Simulation summary

Formula	Space group	Method	Result	observed
rhombohedral UCmO4	R-3m, No. 166	r2SCAN+U	electron density of states mass 7.5 m_e; effective density of conduction states at 300 K 5.1e+20 per cm³; distance to the next conduction band of its spin 0.03 eV; hole mass 3.9 m_e; hole density of states mass 4.1 m_e; effective density of valence states at 300 K 2.1e+20 per cm³	-
trigonal CaZnO2	P3_121, No. 152	r²SCAN	electron density of states mass 0.40 m_e; effective density of conduction states at 300 K 6.4e+18 per cm³; distance to the next conduction band 2.92 eV; hole mass 6.0 m_e; hole density of states mass 9.5 m_e; effective density of valence states at 300 K 7.3e+20 per cm³	-
C5H11Cl2N3	P21	r2SCAN+rVV10	electron density of states mass 5.3 m_e; effective density of conduction states at 300 K 3.1e+20 per cm³; distance to the next conduction band 0.00 eV; hole mass 9.0 m_e; hole density of states mass 13 m_e; effective density of valence states at 300 K 1.2e+21 per cm³	-
tetragonal K3IF8	I4/mmm, No. 139	r²SCAN	electron density of states mass 4.9 m_e; effective density of conduction states at 300 K 2.7e+20 per cm³; distance to the next conduction band 0.05 eV; hole mass 10 m_e; hole density of states mass 14 m_e; effective density of valence states at 300 K 1.3e+21 per cm³	-
copper monobromide-IV	P4/nmm, No. 129	r2SCAN+rVV10	electron density of states mass 0.27 m_e; effective density of conduction states at 300 K 3.4e+18 per cm³; distance to the next conduction band 2.87 eV; hole mass 1.5 m_e; hole density of states mass 3.0 m_e; effective density of valence states at 300 K 1.3e+20 per cm³	CuBr (F-43m): hole mass = 1.4 m_e (weighted average)
triclinic Ba2SmMoO6	P-1, No. 2	r2SCAN+U	electron density of states mass 1.9 m_e; effective density of conduction states at 300 K 6.4e+19 per cm³; distance to the next conduction band of its spin 0.19 eV; hole mass 5.0 m_e; hole density of states mass 8.6 m_e; effective density of valence states at 300 K 6.3e+20 per cm³	-
orthorhombic Ra2CeO4	Pbam, No. 55	r²SCAN	electron density of states mass 26 m_e; effective density of conduction states at 300 K 3.4e+21 per cm³; distance to the next conduction band 0.00 eV; hole mass 4.0 m_e; hole density of states mass 8.4 m_e; effective density of valence states at 300 K 6.1e+20 per cm³	-
orthorhombic TlRa2LaCu2O7	Pmm2, No. 25	r²SCAN	electron density of states mass 2.3 m_e; effective density of conduction states at 300 K 9e+19 per cm³; distance to the next conduction band of its spin 0.00 eV; hole mass 0.58 m_e; hole density of states mass 2.9 m_e; effective density of valence states at 300 K 1.3e+20 per cm³	-
monoclinic SrPuO2I	P2_1/m, No. 11	r2SCAN+rVV10	electron density of states mass 28 m_e; effective density of conduction states at 300 K 3.7e+21 per cm³; distance to the next conduction band of its spin 0.00 eV; hole density of states mass 31 m_e; effective density of valence states at 300 K 4.2e+21 per cm³; distance to the next valence band of its spin 0.00 eV	-
monoclinic K3Sr2RhO6	C2/m, No. 12	r²SCAN	electron density of states mass 12 m_e; effective density of conduction states at 300 K 9.9e+20 per cm³; distance to the next conduction band of its spin 0.01 eV; hole mass 12 m_e; hole density of states mass 15 m_e; effective density of valence states at 300 K 1.5e+21 per cm³	-
cubic NaCaMnH6	F-43m, No. 216	r²SCAN	electron density of states mass 4.4 m_e; effective density of conduction states at 300 K 2.3e+20 per cm³; distance to the next conduction band of its spin 0.00 eV; hole mass 8.5 m_e; hole density of states mass 10 m_e; effective density of valence states at 300 K 8e+20 per cm³	-
Ba2ZnBi2	Ibam	r2SCAN+rVV10	electron density of states mass 0.89 m_e; effective density of conduction states at 300 K 2.1e+19 per cm³; distance to the next conduction band 0.23 eV; hole mass 0.49 m_e; hole density of states mass 0.83 m_e; effective density of valence states at 300 K 1.9e+19 per cm³	-
hexagonal BaAgSb	P-6m2, No. 187	r2SCAN+rVV10	electron density of states mass 1.7 m_e; effective density of conduction states at 300 K 5.5e+19 per cm³; distance to the next conduction band 0.01 eV; hole mass 0.17 m_e; hole density of states mass 0.33 m_e; effective density of valence states at 300 K 4.8e+18 per cm³	-
monoclinic Li4MnRhO6	C2, No. 5	r2SCAN+U	electron density of states mass 5.3 m_e; effective density of conduction states at 300 K 3.1e+20 per cm³; distance to the next conduction band of its spin 1.62 eV; hole mass 3.5 m_e; hole density of states mass 3.2 m_e; effective density of valence states at 300 K 1.5e+20 per cm³	-
KLiHfCl6	P-31c	r2SCAN+rVV10	electron density of states mass 17 m_e; effective density of conduction states at 300 K 1.8e+21 per cm³; distance to the next conduction band 0.00 eV; hole mass 15 m_e; hole density of states mass 24 m_e; effective density of valence states at 300 K 3e+21 per cm³	-
rhombohedral K2Pb(SeO3)2	R-3m, No. 166	r²SCAN	electron density of states mass 0.50 m_e; effective density of conduction states at 300 K 8.7e+18 per cm³; distance to the next conduction band 0.68 eV; hole mass 3.4 m_e; hole density of states mass 11 m_e; effective density of valence states at 300 K 8.6e+20 per cm³	-